First-principles data

Y9Mg5Pt4 in P4/mmm by r2SCAN -> electrons per atom (filled shells, Y 4d) 2.2, band centre from the Fermi level (filled shells, Y 4d) -1.88 eV, electrons per atom (filled shells, Pt 5d) 9.0, band centre from the Fermi level (filled shells, Pt 5d) -3.63 eV
SrMgAgZn2 in Imm2 by r2SCAN -> electrons per atom (filled shells, Ag 4d) 9.9, band centre from the Fermi level (filled shells, Ag 4d) -5.25 eV, electrons per atom (filled shells, Zn 3d) 10, band centre from the Fermi level (filled shells, Zn 3d) -7.37 eV
CH4N8O4 in #7 by r2SCAN+rVV10 -> electrons per atom (filled shells, N 2p) 3.0, band centre from the valence band top (filled shells, N 2p) -5.27 eV
La2Ru12P7 in P-6 by r2SCAN -> electrons per atom (filled shells, P 3p) 3.3, band centre from the Fermi level (filled shells, P 3p) -5.14 eV
ZnAu5Ag2 in #139 by r2SCAN -> electrons per atom (filled shells, Ag 4d) 9.9, band centre from the Fermi level (filled shells, Ag 4d) -4.60 eV, electrons per atom (filled shells, Au 5d) 9.8, band centre from the Fermi level (filled shells, Au 5d) -4.57 eV, electrons per atom (filled shells, Zn 3d) 10, band centre from the Fermi level (filled shells, Zn 3d) -7.79 eV
PbTi4(PO4)6 in R-3 by r2SCAN -> electrons per atom (filled shells, Pb 6s) 1.9, band centre from the valence band top (filled shells, Pb 6s) -4.77 eV, electrons per atom (filled shells, Pb 6p) 0.7, band centre from the valence band top (filled shells, Pb 6p) -3.34 eV, electrons per atom (filled shells, Ti 3d) 1.9, band centre from the valence band top (filled shells, Ti 3d) -3.78 eV
MnNbAs2 in #62 by r2SCAN -> electrons per atom (filled shells, As 4p) 3.7, band centre from the Fermi level (filled shells, As 4p) -4.09 eV
In3Ca4 in #166 by r2SCAN -> electrons per atom (filled shells, In 5s) 1.6, band centre from the Fermi level (filled shells, In 5s) -5.18 eV, electrons per atom (filled shells, In 5p) 3.0, band centre from the Fermi level (filled shells, In 5p) -1.23 eV
InPt2La2 in #127 by r2SCAN -> electrons per atom (filled shells, La 5d) 2.1, band centre from the Fermi level (filled shells, La 5d) -2.80 eV, electrons per atom (filled shells, La 4f) 0.2, band centre from the Fermi level (filled shells, La 4f) -2.25 eV, electrons per atom (filled shells, Pt 5d) 9.0, band centre from the Fermi level (filled shells, Pt 5d) -3.26 eV
RbHgI in P4/nmm by r2SCAN+rVV10 -> electrons per atom (filled shells, Rb 4p) 6.0, band centre from the valence band top (filled shells, Rb 4p) -10.43 eV, electrons per atom (filled shells, Hg 5d) 10, band centre from the valence band top (filled shells, Hg 5d) -5.49 eV, electrons per atom (filled shells, I 5p) 5.7, band centre from the valence band top (filled shells, I 5p) -1.40 eV
GaPd2La2 in #127 by r2SCAN -> electrons per atom (filled shells, La 5d) 2.1, band centre from the Fermi level (filled shells, La 5d) -2.35 eV, electrons per atom (filled shells, La 4f) 0.2, band centre from the Fermi level (filled shells, La 4f) -2.10 eV, electrons per atom (filled shells, Pd 4d) 9.2, band centre from the Fermi level (filled shells, Pd 4d) -3.43 eV
MnZnTe2 in #160 by r2SCAN+rVV10 -> electrons per atom (filled shells, Zn 3d) 10, band centre from the valence band top (filled shells, Zn 3d) -6.90 eV, electrons per atom (filled shells, Mn 3d) 5.4, band centre from the valence band top (filled shells, Mn 3d) -3.01 eV, electrons per atom (filled shells, Te 5s) 1.9, band centre from the valence band top (filled shells, Te 5s) -11.01 eV
Cr2TcAsO6 in P1 by r2SCAN+U -> electrons per atom (filled shells, Cr 3d) 4.2, band centre from the valence band top (filled shells, Cr 3d) -2.94 eV, electrons per atom (filled shells, Tc 4d) 4.9, band centre from the valence band top (filled shells, Tc 4d) -3.93 eV, electrons per atom (filled shells, As 4s) 1.5, band centre from the valence band top (filled shells, As 4s) -8.65 eV
Zr6BSb2 in #189 by r2SCAN -> electrons per atom (filled shells, Zr 4d) 3.1, band centre from the Fermi level (filled shells, Zr 4d) -1.80 eV, electrons per atom (filled shells, B 2p) 2.6, band centre from the Fermi level (filled shells, B 2p) -2.30 eV, electrons per atom (filled shells, Sb 5s) 1.4, band centre from the Fermi level (filled shells, Sb 5s) -10.35 eV
In3Cu8Sc in #160 by r2SCAN -> electrons per atom (filled shells, In 5p) 2.6, band centre from the Fermi level (filled shells, In 5p) -3.63 eV
Pd4Hf2ScGe4 in #71 by r2SCAN -> electrons per atom (filled shells, Sc 3d) 1.8, band centre from the Fermi level (filled shells, Sc 3d) -1.87 eV, electrons per atom (filled shells, Hf 5d) 2.9, band centre from the Fermi level (filled shells, Hf 5d) -2.79 eV, electrons per atom (filled shells, Pd 4d) 9.2, band centre from the Fermi level (filled shells, Pd 4d) -3.95 eV
TlCsSeO3 in #164 by r2SCAN -> electrons per atom (filled shells, Cs 5p) 5.9, band centre from the valence band top (filled shells, Cs 5p) -7.35 eV, electrons per atom (filled shells, Tl 6s) 1.9, band centre from the valence band top (filled shells, Tl 6s) -3.36 eV, electrons per atom (filled shells, Tl 6p) 0.6, band centre from the valence band top (filled shells, Tl 6p) -3.79 eV
Pt3B in Imm2 by r2SCAN -> electrons per atom (filled shells, Pt 5d) 8.9, band centre from the Fermi level (filled shells, Pt 5d) -3.64 eV, electrons per atom (filled shells, B 2p) 2.4, band centre from the Fermi level (filled shells, B 2p) -5.93 eV
monoclinic double perovskite TaHoSr2O6 by r2SCAN -> electrons per atom (filled shells, Ho 5d) 1.3, band centre from the valence band top (filled shells, Ho 5d) -2.21 eV, electrons per atom (filled shells, Ta 5d) 2.3, band centre from the valence band top (filled shells, Ta 5d) -3.08 eV, electrons per atom (filled shells, O 2p) 5.1, band centre from the valence band top (filled shells, O 2p) -1.55 eV
Sn5In6Ba3 in #59 by r2SCAN -> electrons per atom (filled shells, Sn 5s) 1.5, band centre from the Fermi level (filled shells, Sn 5s) -7.31 eV, electrons per atom (filled shells, Sn 5p) 2.9, band centre from the Fermi level (filled shells, Sn 5p) -2.75 eV
SnSc5Si2 in #140 by r2SCAN -> electrons per atom (filled shells, Sc 3d) 1.8, band centre from the Fermi level (filled shells, Sc 3d) -1.63 eV, electrons per atom (filled shells, Sn 5s) 1.4, band centre from the Fermi level (filled shells, Sn 5s) -7.89 eV, electrons per atom (filled shells, Sn 5p) 3.5, band centre from the Fermi level (filled shells, Sn 5p) -2.43 eV
Pd14PtAg in Amm2 by r2SCAN -> electrons per atom (filled shells, Pd 4d) 9.3, band centre from the Fermi level (filled shells, Pd 4d) -2.52 eV, electrons per atom (filled shells, Pt 5d) 9.0, band centre from the Fermi level (filled shells, Pt 5d) -2.86 eV, electrons per atom (filled shells, Ag 4d) 9.8, band centre from the Fermi level (filled shells, Ag 4d) -4.23 eV
NpLaK2Te4 in #10 by r2SCAN+rVV10 -> electrons per atom (filled shells, Np 5f) 4.2, band centre from the valence band top (filled shells, Np 5f) -0.68 eV, electrons per atom (filled shells, Te 5s) 1.7, band centre from the valence band top (filled shells, Te 5s) -10.50 eV, electrons per atom (filled shells, Te 5p) 4.7, band centre from the valence band top (filled shells, Te 5p) -2.10 eV
KAu(SO4)2 in P-1 by r2SCAN -> electrons per atom (filled shells, K 3p) 6.0, band centre from the valence band top (filled shells, K 3p) -10.91 eV, electrons per atom (filled shells, Au 5d) 8.9, band centre from the valence band top (filled shells, Au 5d) -3.47 eV, electrons per atom (filled shells, S 3p) 1.3, band centre from the valence band top (filled shells, S 3p) -6.18 eV
Y2Au2Zn3 in C2/m by r2SCAN -> electrons per atom (filled shells, Y 4d) 2.4, band centre from the Fermi level (filled shells, Y 4d) -2.33 eV, electrons per atom (filled shells, Au 5d) 9.6, band centre from the Fermi level (filled shells, Au 5d) -5.12 eV, electrons per atom (filled shells, Zn 3d) 10, band centre from the Fermi level (filled shells, Zn 3d) -7.51 eV
MnCu2AsO6 in #1 by r2SCAN+U -> electrons per atom (filled shells, Cu 3d) 9.2, band centre from the valence band top (filled shells, Cu 3d) -3.58 eV, electrons per atom (filled shells, Mn 3d) 4.9, band centre from the valence band top (filled shells, Mn 3d) -3.71 eV, electrons per atom (filled shells, As 4s) 0.7, band centre from the valence band top (filled shells, As 4s) -10.19 eV
MgBa4 in #139 by r2SCAN -> electrons per atom (filled shells, Ba 5p) 6.0, band centre from the Fermi level (filled shells, Ba 5p) -14.77 eV
In5CoCa in #123 by r2SCAN -> electrons per atom (filled shells, Co 3d) 8.0, band centre from the Fermi level (filled shells, Co 3d) -1.55 eV, electrons per atom (filled shells, In 5s) 1.2, band centre from the Fermi level (filled shells, In 5s) -5.48 eV, electrons per atom (filled shells, In 5p) 2.2, band centre from the Fermi level (filled shells, In 5p) -3.06 eV
GaAuLa6 in #139 by r2SCAN -> electrons per atom (filled shells, Ga 4s) 1.2, band centre from the Fermi level (filled shells, Ga 4s) -6.02 eV, electrons per atom (filled shells, Ga 4p) 2.0, band centre from the Fermi level (filled shells, Ga 4p) -1.46 eV
MoZr2 in #227 by r2SCAN -> electrons per atom (filled shells, Zr 4d) 3.0, band centre from the Fermi level (filled shells, Zr 4d) -1.61 eV, electrons per atom (filled shells, Mo 4d) 5.4, band centre from the Fermi level (filled shells, Mo 4d) -1.81 eV
ReK4O5 in #79 by r2SCAN -> electrons per atom (filled shells, K 3p) 5.9, band centre from the valence band top (filled shells, K 3p) -15.08 eV, electrons per atom (filled shells, Re 5d) 4.1, band centre from the valence band top (filled shells, Re 5d) -6.48 eV, electrons per atom (filled shells, O 2p) 5.0, band centre from the valence band top (filled shells, O 2p) -4.65 eV
PdPt3Sb2 in C2/m by r2SCAN -> electrons per atom (filled shells, Pd 4d) 9.4, band centre from the Fermi level (filled shells, Pd 4d) -3.06 eV, electrons per atom (filled shells, Pt 5d) 9.1, band centre from the Fermi level (filled shells, Pt 5d) -3.58 eV, electrons per atom (filled shells, Sb 5s) 1.6, band centre from the Fermi level (filled shells, Sb 5s) -10.39 eV